r²SCAN run on ZnIrCoTi (No. 216) finished: modulus of rigidity (G) = 79.1 GPa, E = 209 GPa, Poisson's ratio = 0.32, crystal density = 11.4 g/cm3, bulk modulus = 193 GPa, A^U = 1.2